{"compound": "LiAuH2 (lithium gold hydride)", "space_group": "#166", "method": "WC", "cell volume (hexagonal axes, 12 atoms) [Å³]": 123.7}
{"compound": "Ni2GaGe3 (nickel gallium germanide)", "space_group": "#115", "method": "r2SCAN", "cell volume (6 atoms) [Å³]": 90.12}
{"compound": "BiScTe3 (bismuth scandium telluride)", "space_group": "#11", "method": "r2SCAN+rVV10", "cell volume [Å³]": 334.0, "number of formula units Z": 2, "volume per atom [Å³]": 33.40}
{"compound": "Ca3Ga6BiSb2 (calcium gallium bismuth antimonide)", "space_group": "#12", "method": "PET-OMat-S (machine-learned potential)", "cell volume (Z = 2) [Å³]": 579.4}
{"compound": "Zn4STe3", "space_group": "#8", "method": "PBEsol", "cell volume (16 atoms) [Å³]": 411.3, "volume per atom [Å³]": 25.70}
{"compound": "Re3SnC", "space_group": "Pm-3m", "method": "PET-OMat-S (machine-learned potential)", "cell volume [Å³]": 71.97, "number of atoms in the cell": 5}
{"compound": "Sr2SnBi2", "space_group": "Cmc21", "method": "r2SCAN", "cell volume [Å³]": 732.2, "number of atoms in the cell": 20, "volume per atom [Å³]": 36.61}
{"compound": "intermetallic Y3PdAg2In3", "space_group": "#189", "method": "r2SCAN", "cell volume [Å³]": 204.1, "number of formula units Z": 1, "volume per atom [Å³]": 22.68}
{"compound": "CoPt4Fe3", "space_group": "I4/mmm", "method": "PET-OMat-S (machine-learned potential)", "remark": "not the ground state", "cell volume (16 atoms) [Å³]": 221.6, "volume per atom [Å³]": 13.85}
{"compound": "Ba2ScCl7 (barium scandium chloride)", "space_group": "#4", "method": "r2SCAN+rVV10", "cell volume [Å³]": 1101, "number of atoms in the cell": 40}
{"compound": "KLiS2O7", "space_group": "P-1", "method": "r2SCAN", "cell volume (Z = 2) [Å³]": 286.2}
{"compound": "SrSe", "space_group": "P63/mmc", "method": "r2SCAN+rVV10", "cell volume (Z = 2) [Å³]": 123.7}
{"compound": "HfTa4NbC6 (hafnium tantalum niobium carbide)", "space_group": "#156", "method": "rMS-RPBEl", "cell volume [Å³]": 135.8, "number of atoms in the cell": 12}
{"compound": "C-type La2O3", "method": "PBE", "cell volume (80 atoms) [Å³]": 1482}
{"compound": "Ga4NP2Sb", "space_group": "#6", "method": "PET-MAD-S 1.6 (machine-learned potential)", "cell volume [Å³]": 157.6, "number of atoms in the cell": 8}
{"compound": "BaGaSnH (barium gallium tin hydride)", "space_group": "#156", "method": "MACE-MPA-0 (machine-learned potential)", "cell volume [Å³]": 97.30, "number of atoms in the cell": 4, "volume per atom [Å³]": 24.32}